DFT results

According to vdW-DF2, Bi1 In2 Sb1 Se4 (P2/m) ((001) biaxial strain, ε = +1.6%) has a theoretical energy gap of 0.00 eV. At the MS2 level, a 2D form of C3 Ga1 Ge3 In2 V3 shows a theoretical energy gap of 0.00 eV. At the GGA-PBEsol level, NbPt2Al (P4/mmm) shows a theoretical energy gap of 0.00 eV. At the PBE0 level, MgHg2SeTe2 (P3m1) (on the lattice of CdHg2SeTe2) shows a theoretical energy gap of 0.88 eV.